| compound | space group | functional | result |
|---|---|---|---|
| Ta2NbSi6 | C222 | revTPSS | volume of the unit cell (Z = 2) 257.8 Å³; volume per atom 14.32 Å³ |
| HfPtGe | Pnma | rev-vdW-DF2 | volume of the unit cell (12 atoms) 204.3 Å³; volume per atom 17.02 Å³ |
| In₃GaN₂As₂ | Pmm2 | PBEsol | volume of the unit cell (8 atoms) 158.5 Å³ |
| LiSr2MnH6 | R-3m | r2SCAN+rVV10 | volume of the unit cell (hexagonal axes) 622.8 Å³; number of atoms in the cell 60 |
| Ca₈MgPt₂ | C2/m | r2SCAN | volume of the unit cell 705.3 Å³; number of atoms in the cell 22; volume per atom 32.06 Å³ |
| Co₃Sn₂ | P4/mmm | r2SCAN | volume of the unit cell 146.0 Å³; number of formula units Z 2; volume per atom 14.60 Å³ |
| α-GaO(OH) | Pnma | r2SCAN+rVV10 | volume of the unit cell (Z = 4) 129.8 Å³ |
| calcium iodide | R3̄m | r2SCAN+D4 | volume of the unit cell (hexagonal axes, 9 atoms) 372.3 Å³ |
| Li2Ag4PbBr8 | C2/m | r2SCAN+rVV10 | volume of the unit cell (30 atoms) 744.6 Å³; volume per atom 24.82 Å³ |
| GaTe | R3m | LDA | volume of the unit cell (hexagonal axes) 350.7 Å³; number of atoms in the cell 12 |
| Mg₂HfTiO₆ | R3 | HSE06 | volume of the unit cell (hexagonal axes) 321.6 Å³; number of atoms in the cell 30; volume per atom 10.72 Å³ |
| α-ThSi2-type lanthanum disilicide | - | vdW-DF-cx | volume of the unit cell 257.5 Å³; number of atoms in the cell 12 |
| HfAg2In | Fm-3m | LDA | volume of the unit cell 287.0 Å³; number of formula units Z 4; volume per atom 17.94 Å³ |
| Pb₄SnSe₅ | C2/m | PET-MAD-S 1.6 (machine-learned potential) | volume of the unit cell 583.8 Å³; number of atoms in the cell 20 |
| Ga₂Al₆P₆BiSb | Cm | r2SCAN | volume of the unit cell (Z = 2) 726.4 Å³ |
| 4H diamond (carbon) | P6₃/mmc | PBEsol | volume of the unit cell 45.07 Å³; number of atoms in the cell 8; volume per atom 5.633 Å³ |